Calculated properties

When NbCuGe (P4/nmm, #129) is calculated with phonons alone in r2SCAN, at 300 K, the mean free path of electrons at 300 K in r2SCAN, with any correction for spin-orbit coupling is 14.8 nm and the phonon-limited resistivity at 300 K in r2SCAN, with any correction for spin-orbit coupling is 28.34 μΩ cm.

We ran phonons alone in r2SCAN, at 300 K on Nb3GaC (Cmcm, #63) and found that its mean free path of electrons at 300 K in r2SCAN, with any correction for spin-orbit coupling is 4.2 nm and its phonon-limited resistivity at 300 K is 49.01 μΩ cm.

We ran phonons alone in r2SCAN, at 300 K on Na6Ag7 (R-3m, #166) and found that its mean free path of electrons at 300 K in r2SCAN, with any correction for spin-orbit coupling is 22.1 nm and its phonon-limited resistivity at 300 K in r2SCAN, with any correction for spin-orbit coupling is 7.21 μΩ cm.

When Na5Ca2N (R-3m, #166) is calculated with phonons alone in r2SCAN, at 300 K, the mean free path of electrons at 300 K in r2SCAN, with any correction for spin-orbit coupling is 34.1 nm and the phonon-limited resistivity at 300 K in r2SCAN, with any correction for spin-orbit coupling is 5.15 μΩ cm.

When Ti2NbC (C2/m, #12) is calculated with phonons alone in r2SCAN, at 300 K, the mean free path of electrons at 300 K in r2SCAN, with any correction for spin-orbit coupling is 2.9 nm and the phonon-limited resistivity at 300 K is 43.32 μΩ cm.

When Y3Se2S2 (C2/m, #12) is calculated with phonons alone in r2SCAN, at 300 K, the mean free path of electrons at 300 K in r2SCAN, with any correction for spin-orbit coupling is 8.6 nm and the phonon-limited resistivity at 300 K in r2SCAN, with any correction for spin-orbit coupling is 38.42 μΩ cm.

We ran phonons alone in r2SCAN, at 300 K on Ru2SiB2 (I4/mmm) and found that its mean free path of electrons at 300 K in r2SCAN, with any correction for spin-orbit coupling is 14.3 nm and its phonon-limited resistivity at 300 K is 46.17 μΩ cm.